With r²SCAN, we obtain for kappa-Al$_2$O$_3$ an electron mass (along a) of 0.39 m_e, an electron mass (along b) of 0.40 m_e and an electron mass (along c) of 0.41 m_e.
With HSE06, we obtain for cubic ScB$_{12}$ (at p = 1.5 GPa) a density of states within about 0.4 eV of the Fermi level of 0.066 states/eV per atom.
With r²SCAN, we obtain for Ru$_2$CuAl$_3$ (space group Cmmm) a formation energy of -0.67 eV per atom.
Calculations on Sc6SiSe5 (space group C2/m) with r²SCAN yield a bulk modulus of 83 GPa.